Task: estimate the DFT-r2SCAN result for B on Al's site next to C on N's site in wurtzite AlN [P63mc] (remark: B_Al–C_N(+5) has rearranged away from the named sites; B_Al–C_N(+5) may not be converged; B_Al–C_N(+3) has rearranged away from the named sites).
Answer: E(+3/+5) - E_VBM -0.12 eV

Task: estimate the r²SCAN with HSE06 band edges result for an Al self-interstitial in ordered Ga0.125Al0.875N [Cm, monoclinic].
Answer: E(+1/+3) - E_VBM 2.96 eV, E_CBM - E(+1/+3) 2.26 eV, E(0/+1) - E_VBM 4.57 eV and E_CBM - E(0/+1) 0.66 eV

Q: What does DFT-r2SCAN give for a Be atom occupying a Si lattice site in 4H-carborundum?
A: The E(−1/0) - E_VBM is 0.15 eV and the E(−2/−1) - E_VBM is 0.82 eV.
Experiment gives SiC (6H, P63mc) a defect level above the valence band of 0.42 eV (for Be, 300 to 1000 K, acceptor, Hall data) and a defect level above the valence band of 0.6 eV (for Be, acceptor, second of two levels, p-type, Hall effect).

Task: estimate the DFT-HSE06 result for N on Te's site in skippenite (Bi2TeSe2) [R-3m].
Answer: E(−1/+1) - E_VBM 0.23 eV and E_CBM - E(−1/+1) 0.96 eV